First-principles data

orthorhombic GaRbH3 (Imm2, #44) by r2SCAN -> r2SCAN gap without the coupling 3.53 eV
orthorhombic Ni2La4C5 (Pmm2, #25) by r2SCAN -> formation energy -0.3 eV per atom
monoclinic C8H18N2Se4 (C2/m, #12), in the unit cell of C8H18N2S4 by r2SCAN+rVV10 -> electron effective mass 1.39 electron masses
monoclinic ordered BaTe0.5Se2.5 (Cm, #8) by HSE06 -> calculated least direct gap 1.06 eV, calculated band gap with spin-orbit coupling 0.99 eV, calculated least direct gap with spin-orbit coupling 1.05 eV
Zr2Pd2Al (C2/c) by r2SCAN -> colour CIELAB (L*) 77, colour CIELAB (a*) 1, colour CIELAB (b*) 9, colour CIELAB (C*) 9
(110)-oriented zircon-type tantalum borate surface, 2 O termination above TaB by r2SCAN -> surface energy 1.8 J/m²
monoclinic Ca3Ge2P4 (P21/c, #14) by r2SCAN -> highest polar longitudinal frequency 395 cm-1
amorphous cobalt-tungsten-boron (55 at.% Co, 15 at.% W and 30 at.% B) by r2SCAN (remark: a learned potential made the glass) -> harmonic heat capacity (100 K) 0.162 J/(g K), harmonic heat capacity (150 K) 0.231 J/(g K), harmonic heat capacity (200 K) 0.276 J/(g K), harmonic heat capacity (250 K) 0.306 J/(g K), harmonic heat capacity (300 K) 0.327 J/(g K), harmonic heat capacity (400 K) 0.352 J/(g K)
C-type dysprosium oxide, Ru_i center by HSE06 (remark: further charges may be stable; 4f levels left out) -> transition level above valence band (+4/+3) 0.52 eV, transition level below conduction band (+4/+3) 4.97 eV, transition level above valence band (+3/+2) 1.46 eV, transition level below conduction band (+3/+2) 4.02 eV, transition level above valence band (+2/+1) 3.61 eV, transition level below conduction band (+2/+1) 1.88 eV
monoclinic PbThAs2O8 (C2/m, #12) by r2SCAN shifted to the HSE06 gap -> refractive index at long wavelengths 1.84, electronic permittivity 3.38, refractive index at 589 nm 1.87, birefringence at long wavelengths 0.081, birefringence at 589 nm 0.085, Abbe number 37
hexagonal Sn3Zr5Se (P63/mcm, #193) by r2SCAN -> calculated band gap 0.0 eV
YAgSe2 (P-3m1) by r2SCAN+D3(BJ)-ATM (remark: without LO-TO splitting) -> highest zone-center phonon 208 cm⁻¹